| Compound | Functional | Result |
|---|---|---|
| Im3̄m iron (110)/Cmc2₁ barium zinc fluoride (010) interface | r²SCAN+rVV10 | shortest nearest-neighbor distance across the interface 2.08 Å; interface dipole (ID) 1.55 eV |
| P63/mmc PdTe(10-11) on P21/c As2Se3(010) | r²SCAN+rVV10 | shortest nearest-neighbor distance across the interface 2.44 Å; interface dipole (ID) 0.152 eV |
| I4/mmm molybdenum disilicide (001)/Pmc2₁ AlGaN₂ (010) [wurtzite (10-10)] interface | r²SCAN+rVV10 | shortest nearest-neighbor distance across the interface 1.81 Å; interface dipole (ID) 0.625 eV |
| Pm-3m LaCd(110) on Cmce P(010) | r²SCAN+rVV10 | shortest nearest-neighbor distance across the interface 2.87 Å; interface dipole (ID) -1.20 eV |
| I4̄2d silver gallium sulfide (101)/I4̄2d magnesium silicon arsenide (101) interface, coincidence cell 2 | r²SCAN+rVV10 | distance between the closest film and substrate atoms 2.40 Å |
| Cmcm YGe(001) on Pmc21 InGaN2(010) [wurtzite (10-10)] | r²SCAN+rVV10 | shortest nearest-neighbor distance across the interface 2.23 Å; interface dipole (ID) -0.69 eV |
| P6₃/mmc magnesium (0001)/R3̄c ferric oxide (011̄2) interface, coincidence cell 3 | r²SCAN+rVV10 | shortest nearest-neighbor distance across the interface 1.95 Å; interface dipole (ID) -0.806 eV |
| P6₃/mmc technetium (0001)/P4₂/mnm zinc fluoride (101) interface | r²SCAN+rVV10 | shortest nearest-neighbor distance across the interface 2.19 Å; interface dipole (ID) -0.76 eV |
| Pnma dinickel germanide (001)/P4₂/nmc zirconia (100) interface | r²SCAN+rVV10 | shortest nearest-neighbor distance across the interface 1.94 Å; interface dipole (ID) 1.12 eV |
| Fm-3m Co2MnSi(111) on I4/mmm Ca4Sb2O(001) | r²SCAN+rVV10 | shortest nearest-neighbor distance across the interface 2.60 Å; interface dipole (ID) 1.06 eV |
| I4̄2d silica (101)/R3̄m potassium lanthanum sulfide (0001) interface | r²SCAN+rVV10 | shortest nearest-neighbor distance across the interface 2.51 Å |
| R-3c Zr3O(0001) on P63/mmc WS2(0001) | r²SCAN+rVV10 | shortest nearest-neighbor distance across the interface 2.56 Å; interface dipole (ID) -0.15 eV |